{"compound": "orthorhombic Cu4OF5", "space_group": "Pmn21", "method": "HSE06", "computed electronic band gap [eV]": 0.41}
{"compound": "rhombohedral CoAuO2", "space_group": "R-3m", "system": "T = 600 K", "method": "r²SCAN+U", "a-axis lattice thermal conductivity of a single 100 nm grain [W/m-K]": 26, "κL along b in a single 100 nm grain [W/m-K]": 26, "lattice thermal conductivity along the c axis within a single 100 nm grain [W/m-K]": 9.8}
{"compound": "monoclinic AgCuGeSe3", "space_group": "Cc", "system": "Ag vacancy defect (Vac_Ag), in the growth environment that most promotes this defect", "method": "r²SCAN with HSE06 band edges", "E_form at the VBM (q = 0) [eV]": 0.61, "E_form at the VBM (q = -1) [eV]": 0.77}
{"compound": "tetragonal Ba2SmCu3O6", "space_group": "P4/mmm", "method": "r²SCAN shifted to the HSE06 gap", "remark": "4f levels left out", "computed offset of the absorption onset above the band gap [eV]": 0.60, "lowest photon energy with direct absorption coefficient α_dir ≥ 10 μm⁻¹ [eV]": 3.65, "absorption coefficient at 589 nm from direct transitions [per μm]": 0.00, "theoretical maximum power conversion efficiency of a 0.5 μm thick solar cell from direct absorption [%]": 4.1}